Simulation summary

crystal  symmetry  method  result
Co₄Ni₄Pt  I4/mmm  r2SCAN  unit cell volume (18 atoms) 201.6 Å³
In₈SbP₇  F-43m  r2SCAN+rVV10  conventional cell volume 1699 Å³; number of formula units Z 4; volume per atom 26.54 Å³
full-Heusler HfCo₂Sn  -  HISS  cell volume (16 atoms) 245.9 Å³
Li2PdAl  F-43m  PBE  volume of the conventional unit cell 227.4 Å³; number of atoms in the cell 16
HfSnS₄  Imma  r2SCAN  cell volume V (24 atoms) 562.1 Å³
Hf2ZnC  P63/mmc  PBEsol  volume of the conventional unit cell (8 atoms) 127.4 Å³
Hf3V4P4  Immm  r2SCAN  conventional cell volume 324.3 Å³; number of formula units Z 2; volume per atom 14.74 Å³
SrCaCo₄As₄  C2/m  SevenNet-0 (machine-learned potential)  unit cell volume 354.3 Å³; number of formula units Z 2